Calculated properties

formula  symmetry  functional  result
ullmannite NiSSb  -  PET-OMat-S (machine-learned potential)  unit cell volume 210.3 Å³; number of atoms in the cell 12; volume per atom 17.53 Å³
AsNb  I4₁md, #109  DFT (r2SCAN)  unit cell volume (Z = 4) 140.7 Å³
C₅Si₄Ti  R3m, #160  GFN1-xTB (tight binding)  unit cell volume (hexagonal axes, 30 atoms) 338.7 Å³
IrVZr  Amm2, #38  DFT (r2SCAN)  unit cell volume 397.2 Å³; number of atoms in the cell 24
TaAl3B5  P-3m1  DFT (PBE)  unit cell volume (Z = 2) 185.6 Å³
Hf₂NbS₁₀Zr₂  P3m1, #156  rev-vdW-DF2  unit cell volume 324.0 Å³; number of atoms in the cell 15
HfSe₅  Cmcm, #63  SCAN+rVV10  unit cell volume 618.5 Å³; number of atoms in the cell 24
MgO₆Sn₂Zn  R3, #146  DFT-LDA  unit cell volume (hexagonal axes) 331.9 Å³; number of atoms in the cell 30
BaBi2O(BO3)2  P63/m  r2SCAN+rVV10  unit cell volume 984.2 Å³; number of atoms in the cell 72
FeNa₂Se₄Si  I4̄, #82  DFT (r2SCAN)  unit cell volume (16 atoms) 414.4 Å³; volume per atom 25.90 Å³
BaPbF6  R-3  DFT (r2SCAN)  unit cell volume (hexagonal axes, 24 atoms) 361.4 Å³; volume per atom 15.06 Å³
ordered InTe₀.₅Se₀.₅  R3m, #160  r2SCAN+D3(BJ)  unit cell volume (hexagonal axes) 387.5 Å³; number of atoms in the cell 12; volume per atom 32.29 Å³
ordered Ta₀.₇₅Nb₀.₂₅  Fm3̄m, #225  DFT (r2SCAN)  unit cell volume 288.8 Å³; number of atoms in the cell 16
Ge₂SiTi₃W₃  P6̄2m, #189  TPSS  unit cell volume 137.6 Å³; number of atoms in the cell 9
BaCaO₆Sn₂  P4mm, #99  vdW-DF-cx  unit cell volume 140.4 Å³; number of atoms in the cell 10
Al₂O₆SrZr  R32, #155  DFT (PBEsol)  unit cell volume (hexagonal axes, 30 atoms) 305.8 Å³
Al₂BP₃  Imm2, #44  hybrid DFT (HSE06)  unit cell volume 206.9 Å³; number of formula units Z 2; volume per atom 17.24 Å³
InLaNSb  P3m1, #156  hybrid DFT (HSE06)  unit cell volume (4 atoms) 101.0 Å³
Pd₃Si₃Zr  Cmcm, #63  DFT (r2SCAN)  unit cell volume 421.7 Å³; number of atoms in the cell 28
AsGa₄Sb₃  Cmmm, #65  DFT (PBE)  unit cell volume 367.5 Å³; number of formula units Z 2
I₆InK₂Sb  R3, #146  DFT (r2SCAN)  unit cell volume (hexagonal axes) 1387 Å³; number of formula units Z 3
Be2TeSe  P-4m2  r2SCAN+rVV10  unit cell volume 78.72 Å³; number of formula units Z 1; volume per atom 19.68 Å³
AuBi₄Mo₂O₁₆Re  P1, #1  DFT (r2SCAN)  unit cell volume (Z = 2) 693.6 Å³
H₆TiY  Fm3̄m, #225  DFT (r2SCAN)  unit cell volume (Z = 4) 474.9 Å³
ordered WS₀.₅Se₁.₅  P3m1, #156  SevenNet-l3i5+D3(BJ) (machine-learned potential)  unit cell volume 115.6 Å³; number of atoms in the cell 6; volume per atom 19.27 Å³
AgAuCuIn₂  P3m1, #156  DFT (PBEsol)  unit cell volume (Z = 1) 95.26 Å³
Co₅Fe₄  I4/mmm, #139  DFT (r2SCAN)  unit cell volume 203.0 Å³; number of atoms in the cell 18
Cr₂IrSe₅  P2₁/m, #11  r2SCAN+rVV10  unit cell volume (Z = 4) 638.1 Å³
CsZr2BTe2  P-3m1  r2SCAN+rVV10  unit cell volume (Z = 1) 153.2 Å³
CP₂Sr₂Y₂  P6̄m2, #187  PET-MAD-S 1.6 (machine-learned potential)  unit cell volume (7 atoms) 190.1 Å³; volume per atom 27.16 Å³
InK₃Pu₂S₆  C2/m, #12  r2SCAN+rVV10  unit cell volume (Z = 2) 621.6 Å³; volume per atom 25.90 Å³
NiSi2P3  Imm2  DFT (r2SCAN)  unit cell volume (12 atoms) 205.7 Å³